[r2SCAN with HSE06 band edges] orthorhombic Cu2SiS3 in Cmc21, Mn incorporated on the Cu sublattice (Mn_{Cu}) (remark: further charges may be stable): number of unpaired electrons (q = +1) = 5, number of unpaired electrons (q = 0) = 4